MgBr2(0001) on SnO(001) was studied in r²SCAN+rVV10, where its ideal work of separation equals 0.170 J m⁻², its shortest interatomic distance across the interface equals 3.95 Å and its interfacial dipole equals -0.121 eV.